Ti3Cr2PdGe3 (space group Amm2, No. 38)
functional: r2SCAN
magnetic moment per formula unit: 2.6 μB

TiMnRh2 (space group P4/mmm, No. 123)
functional: PBEsol+SOC
remark: other calculations of this phase find no net moment
magnetic moment: 4.86 μB/formula unit

Ce3EuErN5 (space group P-1, No. 2)
functional: r2SCAN
remark: 4f moments left out; the magnetic order is undecided
magnetic moment per formula unit: 8.41 μB

RbFeF6 (space group R-3m)
functional: HSE06
remark: another spin order may be lower
total magnetic moment per formula unit: 3.00 μB

FeVO3 (space group R3c, No. 161)
functional: HSE06
remark: other calculations of this phase find no net moment
total spin moment: 3.0 μB/formula unit

ThPd2Ge2 (space group I4/mmm, No. 139)
functional: r2SCAN
total spin moment per formula unit: 0.00 μB

Ga14RhSiN16 (space group Cm, No. 8)
functional: r2SCAN
net moment: 0.00 μB/formula unit

Ni31MnO32 (space group Immm, No. 71)
functional: r2SCAN+U
total magnetic moment: 3.00 μB per formula unit

GaAlN2 (space group P3m1, No. 156)
functional: HSE06
net moment per formula unit: 0.00 μB

Li3VS4 (space group I-42m)
functional: r2SCAN
total magnetization per formula unit: 0.00 Bohr magnetons

Ta2W5 (space group C2/m, No. 12)
functional: r2SCAN
magnetic moment: 0.00 μB/formula unit

Ca2MnGeO6 (space group P2_1/c, No. 14)
functional: r2SCAN+U
magnetic moment: 3.0 μB/formula unit